First-principles data

Compound  Space group  System  Method  Result
Cu3PdSr4  Pmm2  -  r²SCAN  reflectivity (450 nm) 43 %; reflectivity (550 nm) 56 %; reflectivity (633 nm) 60 %; reflectivity (650 nm) 60 %
AuV2  C2/m  -1.6% strain applied along the [001] axis  PET-OMat-S (machine-learned potential)  wavenumber of the lowest-lying optical phonon at the Brillouin zone centre (negative if imaginary) 92.89 cm⁻¹
Ag4Al3GaSc4  Imm2  -  r2SCAN+rVV10  volume per atom 18.5 A^3/atom
FSSr  C2/m  -  r²SCAN  average electron effective mass 3.70 m0